DFT results

cubic Fe$_{2}$RuGa in F$\bar{4}$3m, #216 by DFT-r2SCAN → cell volume V (Z = 4) 204.6 Å³